Compound	Symmetry	Theory	Total magnetic moment per atom [μ_B/atom]
Al2CrMoO6	R3, rhombohedral	hybrid DFT (HSE06)	0.00